Calculated properties

Q: What does hybrid DFT (HSE06) give for SnCdAg2Se2Te2 [C2, #5]?
A: The E_f is -0.38 eV/atom.

Q: What does OFR2 give for YNbN2 [Pnma] (remark: doubtful: it includes the strain energy of another functional's geometry)?
A: The E_f is -1.67 eV/atom.

Q: What does DFT (r2SCAN) give for AgY4La [P4/mmm, #123]?
A: The E_f is -0.08 eV/atom.

Task: estimate the DFT (r2SCAN) result for V2CrTl2Se6 [C2/m, #12].
Answer: E_f -0.78 eV/atom

Q: What does DFT (r2SCAN) give for T2-Al2MgC2?
A: The E_f is -0.19 eV/atom.

Q: What does DFT (r2SCAN) give for Ba4CuAgAu2O8 [I4/mmm]?
A: The E_f is -1.71 eV/atom.

Q: What does DFT (r2SCAN) give for YScNi2B2C2 [P4mm]?
A: The E_f is -0.59 eV/atom.

Task: estimate the DFT (r2SCAN) result for PdRhO2 delafossite.
Answer: E_f -0.74 eV/atom